First-principles data

GAM predicts that Pb1 Sb1 Y2 Zr2 in Imma, #74 (remark: doubtful) has an enthalpy of mixing ΔH_mix from the P4/nmm end members YZrPb and YZrSb of 2.858 meV atom⁻¹.